Calculated properties

crystal  symmetry  case  method  remark  result  experimental value
cubic InP (110)/B3 BeTe (110) interface  -  -  DFT-HSE06  this method missed its lab check  ΔEc (InP relative to BeTe) -1.20 eV  -
potassium niobium selenide KNbSe2  P63/mmc, No. 194  -  DD-r²SCANH  -  calculated bandgap 1.23 eV  -
BaAl2S4 (barium thioaluminate)  P4/nbm, No. 125  -  r²SCAN+rVV10 shifted to the HSE06 gap  -  ordinary-ray index of refraction at a wavelength of 589 nm 2.10; n (E ∥ c, λ = 589 nm) 2.14  -
Nb2CAs MAX phase  -  -  DFT-PBEsol  -  aggregate shear modulus 128 GPa; orientation-averaged Young's modulus 323 GPa; aggregate Poisson's ratio 0.259; elastic stiffness c11 354 GPa; elastic stiffness c12 117 GPa; elastic stiffness c13 180 GPa  -
B1 calcium telluride  -  -  PET-OMAD, Reuss's bound at 300 K, on a structure that the potential relaxed and DFT didn't  -  bulk modulus K 36 GPa  bulk modulus = 42 GPa (NaCl type, mean cation polyhedral modulus, equals crystal's by symmetry)
SrCu4TiO(PO4)4  P4212, No. 90  -  DFT-HSE06  -  electronic dielectric constant 3.16; optical index n 1.78; birefringence Δn 0.006; reflectivity below the band gap 0.078; electronic polarizability 31.8 Å³ per formula unit  -
K2Ca(SO4)2·H2O  P21/m, No. 11  -  r²SCAN+rVV10  -  heat of formation -2.04 eV per atom  formation enthalpy = -3172 kJ/mol for K2Ca(SO4)2(H2O) (syngenite, 298 K)
VF5 (vanadium pentafluoride)  P4/n, No. 85  at p = 1.5 GPa  HSE06+D3  -  length of lattice vector a 5.954 Å; c 4.439 Å; ρ 3.080 g/cm3; average nearest-neighbor distance 1.714 Å; minimum distance from F to its nearest neighbors 1.689 Å; longest F bond length in the first coordination shell 1.727 Å  -
Y2Ga2Al  P4/mbm  -  DFT-r2SCAN  -  real relative permittivity (n² − k²) at 633 nm 1.4; imaginary part of the dielectric constant at a wavelength of 633 nm 18  -
Rb4Th2(P2Se6)3  P-1  self-trapped hole  r²SCAN+rVV10  -  stabilisation energy of the self-trapped state 0.20 eV; energy level above the valence band maximum 0.49 eV; lattice distortion energy 0.29 eV  -
magnesium indium gallium selenide MgInGaSe4  I-4, No. 82  calculated at 300 K  r²SCAN+rVV10  -  frequency at which the normalised accumulated lattice thermal conductivity for 100 nm crystallites reaches 50% 41 cm-1; frequency at which the normalised accumulated lattice thermal conductivity for 100 nm crystallites reaches 90% 87 cm-1  -
intermetallic Hf2Zr6Fe  P-62m, No. 189  -  DFT-r2SCAN  -  Hf 5d contribution to N(EF) in states per eV per Hf atom 1.10; Zr 4d contribution to N(EF) in states per eV per Zr atom 1.07; Fe 3d contribution to N(EF) in states per eV per Fe atom 0.65  -